Calculated properties

According to r²SCAN, amorphous Fe78B12W10 (remark: a learned potential made the glass; this method failed its lab check) has a vibrational thermal conductivity at 300 K of 0.76 W/(m K).
At the r²SCAN level, Zr80Co20 metallic glass (remark: a learned potential made the glass; this method failed its lab check) shows a vibrational thermal conductivity at 300 K of 0.62 W/(m K).
According to r²SCAN, Co74Mo13Sc13 metallic glass (at.%) (remark: a learned potential made the glass; this method failed its lab check) has a vibrational thermal conductivity at 300 K of 0.83 W/(m K).
At the r²SCAN level, Co79B21 metallic glass (at.%) (remark: a learned potential made the glass; this method failed its lab check) shows a vibrational thermal conductivity at 300 K of 0.96 W/(m K).
At the r²SCAN level, Co49Fe23Ta15Nb13 metallic glass (at.%) (remark: a learned potential made the glass; some cells are partly ordered; this method failed its lab check) shows a vibrational thermal conductivity at 300 K of 0.64 W/(m K).
At the r²SCAN level, Fe35Ni30B35 metallic glass (at.%) (remark: a learned potential made the glass; this method failed its lab check) shows a vibrational thermal conductivity at 300 K of 0.84 W/(m K).
At the r²SCAN level, Fe76Zr11B13 metallic glass (at.%) (remark: a learned potential made the glass; this method failed its lab check) shows a vibrational thermal conductivity at 300 K of 0.86 W/(m K).